First-principles data

- cubic calcium oxide (100)/cubic indium arsenide (110) stack: r²SCAN+rVV10 W_sep 0.436 J/m^2, shortest distance across the interface 2.24 Å, interface dipole potential -1.80 eV
- SmOBr (P4/nmm): r²SCAN+rVV10 ratio of bulk to shear moduli (K/G) 1.37, speed of sound (longitudinal) 3.42 km/s, sound velocity vT (shear mode) 2.08 km/s, mean sound speed 2.30 km/s, θ_Debye 251 K, minimal lattice thermal conductivity (k_min) 0.56 W/(m K)
- GeS (P21/m), at 600 K: r²SCAN+rVV10 median speed of heat-carrying phonons along the lowest-κ direction 1.4 km/s, median relaxation time of heat-carrying phonons along the lowest-κ direction 11 ps
- MgZrSe₃ (P2₁/m, No. 11): DFT-HSE06 calculated min. direct gap 1.18 eV, bandgap calculated with spin–orbit coupling (SOC) 1.09 eV
- Bi₃ScO₆ (R-3, No. 148): DFT-r2SCAN avg. on-site spring constant k of Bi 202 N/m, avg. on-site spring constant k of Sc 217 N/m, avg. on-site spring constant k of O 128 N/m
- Zr₂NbSe₆ (C2/m, No. 12), 2D sheet, 2 monolayers: DFT (LDA) vacuum work function 5.47 eV
- L12 VCo₃: DFT-HSE06 lowest zone-center optical phonon frequency (negative if imaginary) 211.2 cm-1
- CaBi₂O₄ (C2/m, No. 12), p-type conduction: HSE06 + spin-orbit coupling maximum PF/τ at room temperature 14 ×10¹⁰ W/(m K² s), maximum PF/τ at 600 K 28 ×10¹⁰ W/(m K² s), maximum PF/τ at 900 K 38 ×10¹⁰ W/(m K² s)
- Ba6Ag3Ge5 (Cm): DFT-r2SCAN closest Ge–Ge contact distance 2.59 Å, shortest Ag–Ge bond length 2.82 Å, shortest Ba–Ag bond length 3.32 Å, shortest Ba–Ge bond length 3.36 Å
- La₆C₂NF₃ (C2/m, No. 12): DFT-r2SCAN absorption cross section per particle volume (C_abs/V) for a small sphere immersed in water, 400 to 700 nm 19 μm²/μm³, absorption cross section per particle volume (C_abs/V) for a small sphere immersed in water, 700 to 1350 nm 21 μm²/μm³
- AgCdGaTe₃ (Cm, No. 8): r²SCAN+rVV10 (remark: may be too low, without LO-TO splitting) high-frequency edge of the phonon DOS 231 cm-1
- C₂₈H₂₈Br₂Cd₂N₄O₁₀ (P-1, No. 2): r²SCAN+rVV10 ratio of bulk to shear moduli (K/G) 2.16, speed of sound (longitudinal) 3.23 km/s, sound velocity vT (shear mode) 1.73 km/s, mean sound speed 1.93 km/s, θ_Debye 261 K, minimal lattice thermal conductivity (k_min) 0.77 W/(m K)